First-principles data

Cd2ZnTe3 in Cc by r²SCAN and r²SCAN+rVV10 -> largest Pockels coefficient 5.66 pm/V, largest n3r 120 pm/V, largest n3r over the permittivity along the field 11.4 pm/V
Ca3Sn2N2 in P2_1/m by r²SCAN -> electrons per atom (filled shells, Sn 5s) 1.5, band centre from the Fermi level (filled shells, Sn 5s) -7.09 eV, electrons per atom (filled shells, Sn 5p) 2.7, band centre from the Fermi level (filled shells, Sn 5p) -2.54 eV, electrons per atom (filled shells, N 2p) 4.6, band centre from the Fermi level (filled shells, N 2p) -2.58 eV
cubic CuI(110) deposited on tetragonal InGaAs2(100) [zincblende (110)] by r²SCAN+rVV10 -> work of separation 0.91 J/m², shortest distance across 2.31 Å, interface dipole 0.01 eV
Ni5O6 in C2/m by r²SCAN+U shifted to the HSE06 gap -> refractive index at 589 nm (at 33° from a) 2.42, refractive index at 589 nm (at 54° from c) 3.82, refractive index at 589 nm (along b) 4.04